Calculations on Au1 In1 Rh2 Sc4 (space group R-3m, rhombohedral) with r²SCAN yield an unscreened plasma energy of the conduction electrons of 4.93 eV, a minimum unscreened ħω_p over polarizations of 4.57 eV, a lowest plasmon energy ħω_pl of 12.37 eV, a plasmonic quality factor −ε_1/ε_2 at 633 nm of 0.04, an opaque-surface solar absorptance α_sol of 42 % and a light transmittance τ_v of a 10 nm layer of 49 %. Calculations on Ta7Fe3B8 (space group P6/mmm) with r²SCAN yield a modulus of rigidity of 201 GPa, a modulus of elasticity of 487 GPa, a Poisson's ratio of 0.21, a crystal density of 12.9 g/cm3, a modulus of hydrostatic compression of 281 GPa and an A_U of 0.23. With r²SCAN+rVV10, we obtain for P63/mmc CuScO2(10-10) on Cm ScAl3N4(010) [wurtzite (11-20)] a separation work of 1.50 J/m², a closest atomic contact across the interface of 1.75 Å and a potential step due to the interface dipole of -0.25 eV. With HSE, we obtain for K2Mo2O5(C2O4)2·2H2O (space group P21/c) a calculated band gap E_g of 4.16 eV. Calculations on cubic Na2Te(110) on rhombohedral Al2O3(01-12) with r²SCAN+rVV10 yield a separation work of 0.561 J/m², a closest atomic contact across the interface of 2.34 Å and a potential step due to the interface dipole of -0.129 eV. With GGA-PBEsol, we obtain for a Cd substitutional on In (site 1 of 2) in Al1 Ga1 In2 N4 (space group I-4, tetragonal) (dopant: Cd, 25%) (remark: doubtful: the moment doesn't fit the electron count, so bands are partly filled on this k-mesh) a cell spin magnetic moment of 0.838 Bohr magnetons and a largest local magnetic moment (spin contribution) of 0.154 Bohr magnetons. Calculations on B2 Mn1 O6 Sn2 (space group C2/m, monoclinic) with r²SCAN+U+rVV10 yield a zz component of the B electric-field-gradient tensor in its principal axis system of 2.68 ×10²¹ V/m², a (V_xx − V_yy)/V_zz at the B site of 0.05, an unsigned quadrupole coupling constant (QCC) of B of 2.63 MHz and a max. NQR freq. (B) of 1.32 MHz. With r²SCAN+U, we obtain for MgMnB2O5 (space group P-1) a Mn 3d orbital occupancy per atom of 5.2, a Mn 3d-band center vs. VBM (occupied states) of -2.09 eV, a B 2p orbital occupancy per atom of 1.1, a B 2p-band center vs. VBM (occupied states) of -5.99 eV, an O 2p orbital occupancy per atom of 5.1 and an O 2p-band center vs. VBM (occupied states) of -4.24 eV. With r²SCAN, we obtain for In2TiO5 (space group Pnma) a frequency of the most intense IR-active phonon of 610 1/cm, an I_IR of the strongest band of 2389 km/mol, a total intensity of the IR-active modes of 9716 km/mol and a highest infrared-active longitudinal optical mode frequency of 846 1/cm. With r²SCAN, we obtain for Cd7 Pt4 Sr3(013) surface (space group Immm, orthorhombic) a surface energy γ of 0.76 J/m². With r²SCAN+rVV10 with HSE06 band edges, we obtain for Im-3m Mo(110) on Cmcm InPO4(011) (remark: this method failed a lab check: a barrier's change between two metals on one substrate) a Schottky barrier height for electrons of 1.32 eV and a Schottky barrier height for holes of 3.21 eV. Calculations on Mg3 Se5 Zn2 (space group R-3m, rhombohedral) with PBEsol+U yield a CBM effective mass of 0.23 m_0. Calculations on P4/mbm V3B2(110) on C2/m CuAl(001) with r²SCAN+rVV10 yield a separation work of 4.10 J/m², a closest atomic contact across the interface of 2.45 Å and a contact potential difference Φ(V3B2) − Φ(CuAl) of 0.48 eV. With r²SCAN, we obtain for Pd2B on GaN(0001) an interfacial energy γ of 1.21 J/m². Calculations on Mn1 O4 Zn3 (space group Pmmm, orthorhombic) with TASK yield a largest local magnetic moment (spin contribution) of 4.495 Bohr magnetons. With r²SCAN, we obtain for EuPtGa (space group Pnma) a crystal density of 11.12 g/cm3, a formation energy with respect to competing phases of -29 meV/atom, a cohesive energy of 4.57 eV/atom and a density of states at the Fermi energy of 0.98 per eV per atom.